Zr4Ni4GaGe2As in R3m was studied in r²SCAN, where its unit cell volume (hexagonal axes) equals 605.2 Å³ and its number of formula units Z equals 3. Within r²SCAN, Fr2RbZnF6 in Fm-3m is found to have a volume of the conventional unit cell (Z = 4) of 793.2 Å³. Within PET-OMat-S (machine-learned potential), Sr5CaAg4Li2 in C2/m is found to have a unit-cell volume of 752.5 Å³ and a number of formula units Z of 2. Within r²SCAN, YPt2Al in P63/mmc is found to have a unit cell volume of 149.0 Å³, a number of formula units Z of 2 and a volume per atom of 18.63 Å³. PbSn2Te3 in Immm was studied in r²SCAN, where its volume of the conventional unit cell equals 398.4 Å³ and its number of atoms in the cell equals 12. Within r²SCAN, Na3Ru4O12 in R-3 is found to have a unit-cell volume (hexagonal axes, Z = 9) of 2346 Å³. CoV2O6 in C2 was studied in r2SCAN+U, where its conventional cell volume equals 297.9 Å³ and its number of formula units Z equals 2. zircon-type ScAsO4 was studied in rSCAN, where its volume of the conventional unit cell (24 atoms) equals 277.4 Å³.